We ran r²SCAN+rVV10 on amorphous C–H (91 at.% C and 9 at.% H, density 2.375 g/cm³) (remark: a learned potential made the glass) and found that its vibrational entropy at 300 K is 0.613 k_B per atom and its zero-point energy is 178 meV/atom.
We ran r²SCAN+rVV10 on amorphous B26C65N9 (density 2.812 g/cm³) (remark: a learned potential made the glass) and found that its vibrational entropy at 300 K is 0.635 k_B per atom and its zero-point energy is 154 meV/atom.
We ran r²SCAN+rVV10 on amorphous Si0.69Ca0.31OxNy (N/(N+O) = 0.52) (remark: a learned potential made the glass) and found that its vibrational entropy at 300 K is 1.72 k_B per atom and its zero-point energy is 95.6 meV/atom.
When amorphous Ta0.36Bi0.14Te0.5O2.11 is calculated with r²SCAN+rVV10 (remark: a learned potential made the glass), the vibrational entropy at 300 K is 2.79 k_B per atom and the zero-point energy is 64.1 meV/atom.